Computed values

| Compound | Symmetry | Functional | Remark | Result |
|---|---|---|---|---|
| beta-LiAl | Fd-3m | PBE+D3 | - | cell volume V (Z = 8) 242.1 Å³ |
| Au | - | r2SCAN | - | volume of the unit cell (4 atoms) 70.31 Å³ |
| HfPtPd2 | P4/mmm | PBEsol | - | volume of the unit cell 62.17 Å³; number of formula units Z 1 |
| Au2CoSn | P4mm | MS2 | doubtful: the cell isn't fully relaxed | unit cell volume (4 atoms) 67.01 Å³ |